{"compound": "TaFeB3", "space_group": "Cmcm", "method": "r2SCAN+DMFT at 600 K with a fixed double counting", "smaller of the magnetic-ion shares of the valence and conduction band edge states in DMFT, taken as 0 when no gap exists or a wide band sets it [%]": 0.00}
{"compound": "2H-barium manganite", "space_group": "#194", "system": "double counting: following, bands: pbesol, kelvin: 600", "method": "PBEsol+DMFT at 600 K", "smaller of the magnetic-ion shares of the valence and conduction band edge states in DMFT, taken as 0 when no gap exists or a wide band sets it [%]": 59}